{"compound": "cubic ordered Mg0.75Zn0.25Te", "space_group": "P-43m", "method": "HISS", "theoretical HISS band gap [eV]": 3.11, "theoretical smallest vertical gap relative to the band gap E_g, both from HISS [eV]": 0.00}